Calculated properties

zirconium aluminum germanide (Zr<sub>4</sub>AlGe) [P4/mcc, tetragonal] / r2SCAN (remark: metallic, and in good metals electrons carry most of the heat) / ratio of bulk modulus to shear modulus 1.55 / longitudinal wave velocity 5.82 km s⁻¹ / v<sub>t</sub> 3.43 km s⁻¹ / mean sound speed 3.80 km s⁻¹ / Debye temperature (Θ<sub>D</sub>) 413 K / minimal lattice thermal conductivity (k<sub>min</sub>) 0.94 W/m·K
PbCuPuS3 [P21/m] / r2SCAN / magnetic moment 0.83 μ_B/atom
Cd<sub>3</sub>O<sub>2</sub>F<sub>2</sub> [P2<sub>1</sub>/c, monoclinic] / r2SCAN / calculated smallest valence-to-conduction band separation at the same k-point 1.44 eV
cadmium phosphide (Cd<sub>7</sub>P<sub>10</sub>) [Fdd2, orthorhombic] / r2SCAN / splitting of the top two valence bands 0.18 eV
K2LiRhH6 [P-3m1] / r2SCAN / average QTAIM charge of K 0.82 e / average QTAIM charge of Li 0.87 e / average QTAIM charge of Rh 0.08 e / average QTAIM charge of H -0.43 e
calcium gold silicide (CaAu<sub>6</sub>Si<sub>2</sub>) [R-3m, rhombohedral] / r2SCAN / density 11.95 g/cm3 / signed distance to the hull of all other phases (positive above) 45 meV per atom / cohesive energy 3.83 eV atom⁻¹ / density of states at the Fermi energy 0.28 per eV per atom
cadmium beryllium oxide (CdBe<sub>2</sub>O<sub>3</sub>) [P-42<sub>1</sub>m, tetragonal] / r2SCAN / magnetic moment 0.00 μ_B/atom
TiRe/3C-SiC(110) stack / r2SCAN / specific interfacial energy 1.27 J/m2
rubidium chromium molybdenum nitride (Rb<sub>2</sub>CrMoN<sub>4</sub>) [R3, rhombohedral] / r2SCAN / basal-plane hole effective mass 1.9 m0 / hole effective mass along [001] 0.56 m0
MgSO4 [I41/amd] / r2SCAN / softest optical mode frequency at q = 0 (negative if unstable) 109.5 cm-1 / mean phonon thermal conductivity κ<sub>ph</sub> at a temperature of 300 K 4.004 W/m·K / basal-plane (⊥ c) lattice thermal conductivity at T = 300 K 3.932 W/m·K / c-axis lattice thermal conductivity at 300 K 4.149 W/m·K / average lattice thermal conductivity of the isotopically pure crystal at 300 K 4.042 W/m·K
barium indium osmium oxide (Ba<sub>2</sub>InOsO<sub>6</sub>) [Fm-3m, cubic] / HSE06 / calculated smallest valence-to-conduction band separation at the same k-point 2.62 eV / density 8.10 g/cm3 / signed distance to the hull of all other phases (positive above) -54 meV per atom
La<sub>2</sub>Ti<sub>2</sub>SiO<sub>9</sub> [P2<sub>1</sub>/c, monoclinic] / r2SCAN / shear modulus of elasticity 60 GPa / E 156 GPa